Ti3Mn3Si8 [No. 25]; PBE; total magnetic moment per formula unit: 0.00 μB
MgBe2Al2N4 [No. 164]; HSE06; total magnetic moment per formula unit: 0.00 μB
Au8NbO4(AsO4)7 [No. 5]; r²SCAN; total magnetic moment per formula unit: 0.00 μB
FrCrSe2 [No. 160]; HSE12s (remark: another spin order may be lower); total magnetic moment per formula unit: 3.0 μB
Cs3MnS4 [No. 217]; PBE; total magnetic moment per formula unit: 0.00 μB
chalcopyrite AgGaSe2; r²SCAN; total magnetic moment per formula unit: 0.00 μB
elpasolite Rb2KBiF6; HSE06; total magnetic moment per formula unit: 0.00 μB
Mg6Ta2CdC [P-3m1]; r²SCAN; total magnetic moment per formula unit: 0.00 μB
Ba3YRu2O9 [No. 194]; r²SCAN; total magnetic moment per formula unit: 0.00 μB
TlGa(SO4)2 [No. 150]; r2SCAN+U; total magnetic moment per formula unit: 0.00 μB
Sr2MnZnO2Se2 [No. 8]; HSEsol; total magnetic moment per formula unit: 0.00 μB
Ni9Rh2O12 [C2/m]; r2SCAN+U; total magnetic moment per formula unit: 0.00 μB